DFT (r2SCAN) predicts that Rb2Ni2PuS4 (space group C2/m, monoclinic) has a volume of 23.4 Å³ per atom.
PET-MAD-S 1.6 (machine-learned potential) predicts that LaPt2Zn2 (space group Fmmm) has a volume of 19.4 Å³ per atom.
MACE-MPA-0 (machine-learned potential) predicts that TaTi2SiC4 (space group P3m1, trigonal) (uniaxial [0001] strain of -2.4%) has a volume of 12.6 Å³ per atom.
DFT (r2SCAN) gives TbFe6Ge4 (space group R-3m) a volume of 14.2 Å³ per atom.
r2SCAN+rVV10 gives HfSbSiSe6 (space group Cm) a volume of 28.8 Å³ per atom.
DFT (r2SCAN) predicts that La2C2Cl (space group C2/c) has a volume of 21.1 Å³ per atom.
DFT (r2SCAN) gives Y4N3 (space group R-3m, rhombohedral) a volume of 17.4 Å³ per atom.
EAM (force field) gives FeNi9Cu2 (space group P4/mmm, tetragonal) (uniaxial [001] strain of -2.4%) a volume of 11.1 Å³ per atom.